First-principles data

1. YNiTl in Pmma, (001) face, treated as non-magnetic: r²SCAN γ_surf 0.9 J m⁻²
2. KNaPdCl6 in P312: r2SCAN+rVV10 ΔHf -1.3 eV atom⁻¹
3. δ-WN in P-6m2: PBEsol average DOS within approximately ±0.2 eV of the Fermi level 0.507 states/eV per atom, Fermi velocity averaged over the Fermi surface 7.192 10⁵ m/s, energy relative to the P63mc phase 109.9 meV/atom
4. CrSb2O7 in C2/c: r2SCAN+U+rVV10 volume per atom 11 A^3/atom
5. HfCl2IBr in Pc: r2SCAN+rVV10 ΔHf -1.9 eV atom⁻¹
6. Mg5Ni9P7 in P-6: r²SCAN (remark: metallic, and in good metals electrons carry most of the heat) Pugh's ductility index (B/G) 2.33, speed of longitudinal sound waves 6.51 km/s, transverse speed of sound 3.40 km/s, mean sound velocity vm 3.81 km/s, Debye temperature 485 K, minimum lattice thermal conductivity κ_min 1.4 W/(m K)
7. PtCu3 in I4/mmm: r²SCAN incompressibility 190 GPa
8. Ta2Pd9Ga in P4/mmm: r²SCAN bare Drude plasma energy 2.54 eV, unscreened plasma energy (minimum over polarisation directions) 2.03 eV, position of the lowest plasmon resonance 21.18 eV, αs (opaque sample) 41 %, visible transmittance T_vis at a film thickness of 10 nm 10 %, hyperbolic bandwidth 0.00 eV